Calculated properties

rhombohedral As6Mg4Si3Te [R3]; r2SCANh, of the electrons alone, at long wavelengths; birefringence 0.007; optical refractive index 2.817
monoclinic B2BaS4 [Cc]; r2SCANh, of the electrons alone, at long wavelengths; birefringence 0.150; optical refractive index 2.098
cubic O3PaTl [Pm-3m]; r2SCANh, of the electrons alone, at long wavelengths; birefringence 0.000; optical refractive index 2.287
monoclinic Be2Te3Zn [Cc]; HSEsol, of the electrons alone, at long wavelengths; birefringence 0.018; optical refractive index 2.667
GeO2 [I4/m]; B3LYP, of the electrons alone, at long wavelengths; birefringence 0.128; optical refractive index 1.815; vs lab value: GeO2 (amorphous): refractive index 1.6 (glass); GeO2 (hexagonal, P3121): size of the birefringence 0.04
monoclinic BaGe7N10 [Pc]; r2SCAN, of the electrons alone, at long wavelengths; birefringence 0.044; optical refractive index 2.170
double perovskite La2LiO6Ru; HSE06, on the structure from r2SCAN, of the electrons alone, at long wavelengths; birefringence 0.039; optical refractive index 2.248
trigonal BaO6Ta2 [P-31m]; r2SCAN, of the electrons alone, at long wavelengths; birefringence 0.240; optical refractive index 1.924
cubic GeO20Sb12 [I23]; r2SCAN, of the electrons alone, at long wavelengths; birefringence 0.000; optical refractive index 2.384
orthorhombic Au2LuS2ScSe2 [Pmc21]; r2SCANh, of the electrons alone, at long wavelengths; birefringence 0.391; optical refractive index 2.750
Sr5Ta2O10 [Cmc21]; r2SCANh, of the electrons alone, at long wavelengths; birefringence 0.048; optical refractive index 1.864
pseudowollastonite (CaSiO3) [C2/c]; PBE0, of the electrons alone, at long wavelengths; birefringence 0.037; optical refractive index 1.617; vs lab value: CaSiO3 (wollastonite, P-1): size of the birefringence 0.014 (at 589 nm, gamma minus alpha), refractive index 1.6 (at 589 nm)